Simulation summary

In<sub>2</sub>Ag<sub>2</sub>Ca<sub>2</sub>Ba [R-3m] | r2SCAN meta-GGA | resistivity times mean free path along worst axis: 97.8 ×10⁻¹⁶ Ω m²
PtHoSi [Pnma] | r2SCAN meta-GGA | resistivity times mean free path along worst axis: 23.9 ×10⁻¹⁶ Ω m²
PdBaSi<sub>2</sub> [Pmmn] | r2SCAN meta-GGA | resistivity times mean free path along worst axis: 251 ×10⁻¹⁶ Ω m²
La<sub>2</sub>PSe [R-3m] | r2SCAN+rVV10 | resistivity times mean free path along worst axis: 22.3 ×10⁻¹⁶ Ω m²
Mn3Ni12Ge [P4/mmm] | r2SCAN meta-GGA | resistivity times mean free path along worst axis: 16.0 ×10⁻¹⁶ Ω m² | spin polarisation of current: 59 %
Ru<sub>2</sub>LaSb<sub>2</sub> [I4/mmm] | r2SCAN meta-GGA | resistivity times mean free path along worst axis: 32.4 ×10⁻¹⁶ Ω m²
Zn<sub>2</sub>CuBa<sub>2</sub> [C2/m] | r2SCAN meta-GGA | resistivity times mean free path along worst axis: 31.0 ×10⁻¹⁶ Ω m²
Sn<sub>5</sub>BiSe<sub>6</sub> [C2/m] | r2SCAN+rVV10 | resistivity times mean free path along worst axis: 48.3 ×10⁻¹⁶ Ω m²
Ga<sub>3</sub>La<sub>5</sub>Ca [P6<sub>3</sub>/mcm] | r2SCAN meta-GGA | resistivity times mean free path along worst axis: 39.7 ×10⁻¹⁶ Ω m²
Al<sub>9</sub>Rh<sub>2</sub>La [P6/mmm] | r2SCAN meta-GGA | resistivity times mean free path along worst axis: 44.0 ×10⁻¹⁶ Ω m²
GaCu<sub>2</sub>LaP [I4mm] | r2SCAN meta-GGA | resistivity times mean free path along worst axis: 28.5 ×10⁻¹⁶ Ω m²
Pt<sub>6</sub>NbY [P4/mmm] | r2SCAN meta-GGA | resistivity times mean free path along worst axis: 87.6 ×10⁻¹⁶ Ω m²
AlAu<sub>3</sub>Ba [Immm] | r2SCAN meta-GGA | resistivity times mean free path along worst axis: 27.6 ×10⁻¹⁶ Ω m²
Zr<sub>2</sub>CTe [R3m] | r2SCAN meta-GGA | resistivity times mean free path along worst axis: 52.5 ×10⁻¹⁶ Ω m²
ZrTi2Sb3 [Pmc21] | r2SCAN meta-GGA | resistivity times mean free path along worst axis: 120 ×10⁻¹⁶ Ω m² | spin polarisation of current: -11 %
AlTi<sub>4</sub>C<sub>2</sub> [Cmcm] | r2SCAN meta-GGA | resistivity times mean free path along worst axis: 32.1 ×10⁻¹⁶ Ω m²
Mg4RhIrIn2 [P-6m2] | r2SCAN meta-GGA | resistivity times mean free path along worst axis: 14.1 ×10⁻¹⁶ Ω m²
Sr2Pt5Au5 [Pmmm] | r2SCAN meta-GGA | resistivity times mean free path along worst axis: 23.6 ×10⁻¹⁶ Ω m²
Ca8Cu2Ga [Cm] | r2SCAN meta-GGA | resistivity times mean free path along worst axis: 39.8 ×10⁻¹⁶ Ω m²
Zn<sub>2</sub>Pt<sub>2</sub>La<sub>3</sub>Ge<sub>4</sub> [Immm] | r2SCAN meta-GGA | resistivity times mean free path along worst axis: 50.7 ×10⁻¹⁶ Ω m²
Ga<sub>4</sub>Ag<sub>6</sub>Sr [P-6m2] | r2SCAN meta-GGA | resistivity times mean free path along worst axis: 16.2 ×10⁻¹⁶ Ω m²
InPd<sub>2</sub>Dy<sub>2</sub> [P4/mbm] | r2SCAN meta-GGA | resistivity times mean free path along worst axis: 21.8 ×10⁻¹⁶ Ω m²
Au<sub>3</sub>ScY<sub>2</sub> [P4/mmm] | r2SCAN meta-GGA | resistivity times mean free path along worst axis: 17.4 ×10⁻¹⁶ Ω m²
TaYGe [I4/mmm] | r2SCAN meta-GGA | resistivity times mean free path along worst axis: 55.5 ×10⁻¹⁶ Ω m²
MgZr2Ge2 [P4/mbm] | r2SCAN meta-GGA | resistivity times mean free path along worst axis: 52.7 ×10⁻¹⁶ Ω m²
ordered Sr<sub>0.75</sub>Ca<sub>0.25</sub>Al<sub>2</sub> [P3m1] | r2SCAN meta-GGA | resistivity times mean free path along worst axis: 20.0 ×10⁻¹⁶ Ω m²
In<sub>5</sub>CrZr [P4/mmm] | r2SCAN meta-GGA | resistivity times mean free path along worst axis: 53.1 ×10⁻¹⁶ Ω m²
Zn<sub>3</sub>Rh<sub>4</sub>Ge [I4/mmm] | r2SCAN meta-GGA | resistivity times mean free path along worst axis: 13.3 ×10⁻¹⁶ Ω m²
CrSbS<sub>2</sub> [Pc] | r2SCAN+rVV10 | resistivity times mean free path along worst axis: 729 ×10⁻¹⁶ Ω m²
AuZr4N3 [P63/mmc] | r2SCAN meta-GGA | resistivity times mean free path along worst axis: 32.3 ×10⁻¹⁶ Ω m²
Ca3Ni6PtB2 [R-3m] | r2SCAN meta-GGA | resistivity times mean free path along worst axis: 55.3 ×10⁻¹⁶ Ω m²
Al<sub>5</sub>Fe<sub>6</sub>Ti [C2/m] | r2SCAN meta-GGA | resistivity times mean free path along worst axis: 41.8 ×10⁻¹⁶ Ω m²